Compound  Symmetry  System  Theory  Remark  Result
yavapaiite-type BaGe(PO4)2  C2/m  Sb on Ge's site  DD-RSH-CAM  -  (+/−) defect level above the top of the valence band 5.90 eV; (+/−) defect level below the bottom of the conduction band 3.20 eV
LiVO2(TeO3)  P2_12_12_1  Si-for-vanadium substitution  HSE  -  (+/−) defect level above the top of the valence band 1.15 eV; (+/−) defect level below the bottom of the conduction band 2.87 eV
α-potassium bifluoride  -  interstitial Cu atom  HSE  -  (2+/+) defect level above the top of the valence band 3.59 eV; (2+/+) defect level below the bottom of the conduction band 5.81 eV; (+/0) defect level above the top of the valence band 7.36 eV; donor ionization energy (+/0) 2.04 eV; acceptor ionization energy (0/−) 7.50 eV; (0/−) defect level below the bottom of the conduction band 1.90 eV
HgCd2S3  Cmc21  F on S's site, site 4a at 0 0.17 0.62  r²SCAN+rVV10 with HSE06 band edges  -  (+/−) defect level above the top of the valence band 1.39 eV; (+/−) defect level below the bottom of the conduction band 0.23 eV
LaZnPO  P4/nmm  Ni-for-Zn substitution  HSE  -  acceptor ionization energy (0/−) 0.63 eV; (0/−) defect level below the bottom of the conduction band 0.80 eV
m-zirconia  -  complex formed by a Si-for-Zr substitution and a Si-for-Zr substitution  r²SCAN  a level of Si_Zr–Si_Zr may be missing  (+/0) defect level above the top of the valence band 0.32 eV
Na8Ga2O7  P2_1/c  Mg-for-Ga substitution, 4e Wyckoff site, (x, y, z) = (0.19, 0.72, 0.15)  HSE  further charges may be stable  (+/0) defect level above the top of the valence band 0.92 eV; donor ionization energy (+/0) 3.06 eV; acceptor ionization energy (0/−) 1.20 eV; (0/−) defect level below the bottom of the conduction band 2.77 eV
ordered Mg0.5Hg0.5O  R-3m  N-for-O substitution  HSE  -  (+/0) defect level above the top of the valence band 1.06 eV; donor ionization energy (+/0) 2.15 eV; acceptor ionization energy (0/−) 2.41 eV; (0/−) defect level below the bottom of the conduction band 0.80 eV
pyrochlore Y2Ge2O7  Fd-3m  Ge on Y's site  DD-RSH-CAM  -  (+/−) defect level above the top of the valence band 4.47 eV; (+/−) defect level below the bottom of the conduction band 2.08 eV
21R-silicon carbide  -  C interstitial  r²SCAN with HSE06 band edges  -  (2+/+) defect level above the top of the valence band 0.80 eV; (2+/+) defect level below the bottom of the conduction band 1.94 eV; (+/0) defect level above the top of the valence band 1.59 eV; donor ionization energy (+/0) 1.14 eV
scandium vanadate (ScVO4)  Cmcm  N-for-O substitution, Wyckoff site 8g, x = 0.24, y = 0.98, z = 0.25  r²SCAN with HSE06 band edges  -  (+/0) defect level above the top of the valence band 1.20 eV; donor ionization energy (+/0) 3.42 eV; acceptor ionization energy (0/−) 2.20 eV; (0/−) defect level below the bottom of the conduction band 2.43 eV
Cu2ZnSiS4  Pc  P on Si's site  r²SCAN with HSE06 band edges  -  (+/0) defect level above the top of the valence band 1.66 eV; donor ionization energy (+/0) 1.40 eV; acceptor ionization energy (0/−) 1.86 eV; (0/−) defect level below the bottom of the conduction band 1.19 eV; (−/2−) defect level above the top of the valence band 2.91 eV; (−/2−) defect level below the bottom of the conduction band 0.14 eV
Cd2ZnO3  Imm2  Dy on Cd's site  r²SCAN with HSE06 band edges  further charges may be stable; Its formation energy is below zero at every Fermi level, so either the crystal takes up this defect in bulk, or a competing phase that would limit it isn't listed; 4f levels left out  (+/0) defect level above the top of the valence band 1.25 eV; donor ionization energy (+/0) 0.01 eV
M-yttrium tantalate  -  Co-for-Ta substitution  r²SCAN with HSE06 band edges  -  acceptor ionization energy (0/−) 1.36 eV; (0/−) defect level below the bottom of the conduction band 4.35 eV
CaGe(BO3)2  R-3  interstitial H atom  HSE  -  (+/−) defect level above the top of the valence band 4.36 eV; (+/−) defect level below the bottom of the conduction band 2.35 eV
Sr5CaAl2O8F2  Fmm2  Cr on Al's site  r²SCAN with HSE06 band edges  -  acceptor ionization energy (0/−) 4.42 eV; (0/−) defect level below the bottom of the conduction band 1.58 eV; (−/2−) defect level above the top of the valence band 5.13 eV; (−/2−) defect level below the bottom of the conduction band 0.87 eV